Simulation summary

| Compound | Symmetry | System | Theory | Remark | Result |
|---|---|---|---|---|---|
| B₂InO₆Sc | R3̄, No. 148 | In_Sc, growth conditions most conducive to defect formation | r2SCAN with HSE06 band edges | further charges may be stable | formation energy with Fermi level at valence band top (charge 0) 0.07 eV |
| C10H14GeN6O4 | C2/c | - | r2SCAN+rVV10 | - | mean Bader charge (Ge) 2.48 e; mean Bader charge (C) 0.27 e; mean Bader charge (O) -1.23 e; mean Bader charge (N) -0.22 e; mean Bader charge (H) 0.07 e |
| Ni₅O₈ | C2/m, No. 12 | at 300 kelvin | r2SCAN+U | - | frequency below which heat is carried (50%) 90 cm-1; frequency below which heat is carried (90%) 197 cm-1 |
| BiCl₆KMn | P3̄1c, No. 163 | - | r2SCAN+U+rVV10 | - | energy above hull 17 meV/atom; density 3.24 g/cm³; formation energy with spin-orbit coupling -1.517 eV/atom |
| Ge(SeO3)2 | P21/c | at 600 K | DFT (r2SCAN) | - | frequency below which heat is carried (50%) 53 cm-1; frequency below which heat is carried (90%) 146 cm-1 |
| Gd₅OSn₃ | I4/mcm, No. 140 | - | DFT (r2SCAN) | - | field gradient Vzz (O) -0.09 ×10²¹ V/m²; field gradient's asymmetry (O) 0.00; quadrupole coupling size (O) 0.056 MHz; highest NQR line (O) 0.017 MHz |
| C₄H₁₄Na₂O₉S₄ | Pc, No. 7 | - | r2SCAN + SOC | - | valence spin splitting 3 meV; conduction spin splitting 3 meV |
| CuPr₃Si₂ | Pnma, No. 62 | compare: elements | DFT (LDA) | 4f moments left out | largest moment on an atom in LDA 0.00 μB |
| Mg₂Se₄Si | Pnma, No. 62 | Siᵢ, growth conditions most conducive to defect formation | r2SCAN with HSE06 band edges | further charges may be stable | formation energy with Fermi level at valence band top (charge -2) 7.71 eV |
| GeOTi₃ | Pm3̄m, No. 221 | - | DFT (r2SCAN) | doubtful | energy of formation -1.3 eV/atom |
| Lu2WO6 | P2/c | - | DFT (r2SCAN) | - | electronic permittivity 4.67; ionic permittivity 16.0; refractive index 2.16; birefringence 0.106; reflectance below the gap 0.135; electronic polarisability 14.1 Å³ per formula unit |
| calcium selenate | Cmce, No. 64 | - | r2SCAN shifted to the HSE06 gap | - | refractive index at 589 nm (along a) 1.70; refractive index at 589 nm (along b) 1.70; refractive index at 589 nm (along c) 1.77 |